Computed values

Crystal & Symmetry & Case & Method & Remark & Result & experimental value \\
\hline
Ca4Ag5Ge3 & Cm, #8 & - & DFT-r2SCAN & - & energy above the convex hull 14 meV atom⁻¹; cohesive energy of the solid 3.32 eV/atom; total density of states (TDOS) at E_F 0.31 per eV per atom; γ_band 8.6 mJ/(mol K²); mass density 5.81 g/cm^3 & - \\
Rh4CuGa3 & Pmmm & - & DFT-r2SCAN & - & energy above the convex hull 24 meV atom⁻¹; cohesive energy of the solid 4.87 eV/atom; total density of states (TDOS) at E_F 0.42 per eV per atom; γ_band 8.00 mJ/(mol K²); mass density 10.69 g/cm^3 & - \\
amorphous Ge0.31Te0.16Se0.53 & - & - & r²SCAN+rVV10 & a learned potential made the glass & vibrational contribution to the entropy at 300 K 4.96 k_B per atom; phonon zero-point energy 26.7 meV atom⁻¹ & - \\
V3CrFe2 & P4/mmm & - & DFT-r2SCAN & - & energy above the convex hull 11 meV atom⁻¹; cohesive energy of the solid 4.54 eV/atom; total density of states (TDOS) at E_F 0.62 per eV per atom; γ_band 8.76 mJ/(mol K²); mass density 6.84 g/cm^3 & - \\
Ni5AlSe2 & I4/mmm, #139 & - & PBEsol+DMFT & - & Sommerfeld coefficient γ 14.096 mJ/(mol K²) & - \\
211 MAX phase Nb2AlC & - & +3.6% [11-20] uniaxial strain & PBEsol+DMFT & - & Sommerfeld coefficient γ 4.428 mJ/(mol K²) & unstrained Nb2AlC (MAX phase, P63/mmc): Sommerfeld coefficient 6 mJ/(mol K²) (low-temperature heat capacity) \\
Au3In2Sn2 & C2/m, #12 & - & DFT-r2SCAN & - & energy above the convex hull 60 meV atom⁻¹; cohesive energy of the solid 3.23 eV/atom; total density of states (TDOS) at E_F 0.36 per eV per atom; γ_band 5.95 mJ/(mol K²); mass density 10.51 g/cm^3; energy of formation including the spin-orbit interaction -0.160 eV/atom & - \\
Ca3LaIn2 & Pmc2_1, #26 & - & DFT-r2SCAN & - & energy above the convex hull 39 meV atom⁻¹; cohesive energy of the solid 2.98 eV/atom; total density of states (TDOS) at E_F 0.82 per eV per atom; γ_band 11.64 mJ/(mol K²); mass density 4.13 g/cm^3 & - \\
Y4HfIr5 & P4/mmm, #123 & - & DFT-r2SCAN & - & energy above the convex hull 3 meV atom⁻¹; cohesive energy of the solid 6.74 eV/atom; total density of states (TDOS) at E_F 0.36 per eV per atom; γ_band 8.4 mJ/(mol K²); mass density 12.78 g/cm^3; energy of formation including the spin-orbit interaction -0.878 eV/atom & - \\
Pt2SeS3 & C2/m, #12 & - & r²SCAN+rVV10 & - & entropy of lattice vibrations at 50 K 14.4 J/(mol K); entropy of lattice vibrations at 100 K 46.2 J/(mol K); entropy of lattice vibrations at 200 K 112.2 J/(mol K); entropy of lattice vibrations at 298 K 162.6 J/(mol K); entropy of lattice vibrations at 600 K 260.4 J/(mol K); entropy of lattice vibrations at 1000 K 336.0 J/(mol K) & - \\
Nb3PdC & Cmcm, #63 & - & DFT-r2SCAN & - & energy above the convex hull 87 meV atom⁻¹; cohesive energy of the solid 6.61 eV/atom; total density of states (TDOS) at E_F 0.75 per eV per atom; γ_band 8.80 mJ/(mol K²); mass density 8.70 g/cm^3 & - \\
TiZnAl2 & P4/mmm, #123 & - & DFT-r2SCAN & - & energy above the convex hull 0.0 meV atom⁻¹; cohesive energy of the solid 3.76 eV/atom; total density of states (TDOS) at E_F 0.30 per eV per atom; γ_band 2.84 mJ/(mol K²); mass density 4.62 g/cm^3 & - \\